{"formula": "trigonal In2GeSiO6", "sg": "P-31c", "xc": "HSE06", "formation energy from the elements [eV/atom]": -1.92}